DFT results

crystal  space group  method  result
Ti<sub>2</sub>Pt<sub>2</sub>GeSi  Pmn2<sub>1</sub>, orthorhombic  GGA-PBEsol  volume of the unit cell (12 atoms) 179.3 Å³
LaPd<sub>5</sub>  Cmmm, orthorhombic  r2SCAN meta-GGA  unit-cell volume 208.2 Å³; number of formula units Z 2
Cs<sub>2</sub>LiInCl<sub>6</sub>  P-3m1, trigonal  GGA-PBEsol  unit-cell volume (Z = 1) 280.8 Å³
Ga3AlSb2PN  Pm  BEEF-vdW  cell volume (Z = 1) 174.7 Å³
Nb<sub>6</sub>AgAu<sub>3</sub>  Amm2, orthorhombic  r2SCAN+SOC  unit-cell volume (20 atoms) 352.5 Å³; volume per atom 17.62 Å³
LaNd<sub>3</sub>Zr<sub>4</sub>O<sub>14</sub>  R-3m, rhombohedral  MACE-MPA-0 (machine-learned potential)  volume of the conventional unit cell (hexagonal axes) 948.9 Å³; number of atoms in the cell 66
lanthanum monoarsenide  F-43m, cubic  DFT-LDA  volume of the unit cell 299.1 Å³; number of formula units Z 4
B1 tin monocarbide  -  r2SCAN+D3(BJ)  cell volume 105.7 Å³; number of formula units Z 4
AlGaP<sub>2</sub>Te<sub>4</sub>Se<sub>4</sub>  P1, triclinic  HSE06 hybrid DFT  unit-cell volume 370.3 Å³; number of atoms in the cell 12; volume per atom 30.86 Å³
CuSn<sub>4</sub>  Ccce, orthorhombic  MACE-MPA-0 (machine-learned potential)  cell volume V 492.9 Å³; number of formula units Z 4
CsHfF<sub>5</sub>  P1, triclinic  r2SCAN meta-GGA  unit-cell volume 116.5 Å³; number of formula units Z 1
Y<sub>3</sub>Mg<sub>3</sub>PtCuAu  P-6, hexagonal  r2SCAN meta-GGA  unit cell volume 195.7 Å³; number of atoms in the cell 9
L12 Ni<sub>3</sub>Ge  -  MS2  unit cell volume 43.45 Å³; number of atoms in the cell 4
Sb<sub>4</sub>S<sub>3</sub>Te<sub>3</sub>  C2/m, monoclinic  PET-MAD-S 1.6+D3(BJ) (machine-learned potential)  cell volume 587.3 Å³; number of formula units Z 2
Hf2MnRu  Fm-3m  PET-OMat-S (machine-learned potential)  conventional cell volume (16 atoms) 263.7 Å³
MgPbSSe  P4/mmm, tetragonal  WC  unit cell volume 96.84 Å³; number of atoms in the cell 4; volume per atom 24.21 Å³
MgZr<sub>4</sub>N<sub>5</sub>  I4/m, tetragonal  GGA-PBEsol  unit cell volume (20 atoms) 230.6 Å³
ZnIBr  P3m1  r2SCAN+rVV10  conventional cell volume (Z = 1) 94.53 Å³; volume per atom 31.51 Å³
ordered HgI<sub>1.5</sub>Br<sub>0.5</sub>  Cm, monoclinic  r2SCAN+rVV10  unit cell volume (12 atoms) 448.8 Å³; volume per atom 37.40 Å³
fcc indium metal  -  CHGNet 0.3.0 (machine-learned potential)  unit cell volume (4 atoms) 111.0 Å³
GeZr2O6  C222  MACE-MPA-0 (machine-learned potential)  volume of the conventional unit cell (Z = 2) 415.2 Å³
calcium manganese oxide  Pnma, orthorhombic  r2SCANh  volume of the conventional unit cell (20 atoms) 203.2 Å³
Fr<sub>2</sub>KLaI<sub>6</sub>  Fm-3m, cubic  r2SCAN+rVV10  cell volume V (Z = 4) 2094 Å³
Ba<sub>2</sub>PdNiSb<sub>2</sub>  P-6m2, hexagonal  GAM  unit cell volume 186.9 Å³; number of formula units Z 1
Pd<sub>3</sub>Cd<sub>7</sub>  Im-3m, cubic  PET-OMat-S (machine-learned potential)  unit cell volume 872.7 Å³; number of formula units Z 4
Mg<sub>3</sub>ZnO<sub>4</sub>  Cmmm, orthorhombic  GGA-PBEsol  volume of the conventional unit cell 151.0 Å³; number of formula units Z 2; volume per atom 9.440 Å³
BaNb2O6  P-1  r2SCAN meta-GGA  unit cell volume (Z = 2) 273.4 Å³
Fr2Li3I4Br  C2/m  PET-MAD-S 1.6+D3(BJ) (machine-learned potential)  cell volume V 740.7 Å³; number of atoms in the cell 20
La2Pt3Zn14  R-3m  r2SCAN meta-GGA  unit-cell volume (hexagonal axes) 943.4 Å³; number of atoms in the cell 57; volume per atom 16.55 Å³
KTaO3  Pm-3m  BLYP  cell volume 66.76 Å³; number of atoms in the cell 5
Hg3AsS4Cl  P63mc  r2SCAN0  cell volume V 449.3 Å³; number of formula units Z 2
CaBe4CdAs4  P-3m1  HSE06 hybrid DFT  unit-cell volume 171.9 Å³; number of atoms in the cell 10